[r2SCAN+U shifted to the HSE06 gap] vanadium(IV) oxide (VO2) (Cc): calculated energy difference ΔE (absorption onset minus band gap) = 0.01 eV, photon energy at which the direct absorption coefficient reaches 10 μm⁻¹ = 2.38 eV, direct contribution to the absorption coefficient at 589 nm = 0.00 per μm, theoretical maximum power conversion efficiency of a 0.5 μm thick solar cell from direct absorption = 20.0 %
[r2SCAN shifted to the HSE06 gap] double half-Heusler NiFeTi2Sb2: calculated energy difference ΔE (absorption onset minus band gap) = 0.47 eV, photon energy at which the direct absorption coefficient reaches 10 μm⁻¹ = 1.78 eV, direct contribution to the absorption coefficient at 589 nm = 59 per μm, theoretical maximum power conversion efficiency of a 0.5 μm thick solar cell from direct absorption = 20.4 %
[r2SCAN shifted to the HSE06 gap] CeAsO4Cl (C2/m): calculated energy difference ΔE (absorption onset minus band gap) = 0.15 eV, photon energy at which the direct absorption coefficient reaches 10 μm⁻¹ = 2.74 eV, direct contribution to the absorption coefficient at 589 nm = 0.00 per μm, theoretical maximum power conversion efficiency of a 0.5 μm thick solar cell from direct absorption = 11.3 %
[r2SCAN+rVV10 shifted to the HSE06 gap] TlTcBr6 (C2/m): calculated energy difference ΔE (absorption onset minus band gap) = 0.00 eV, photon energy at which the direct absorption coefficient reaches 10 μm⁻¹ = 0.75 eV, theoretical maximum power conversion efficiency of a 0.5 μm thick solar cell from direct absorption = 19.7 %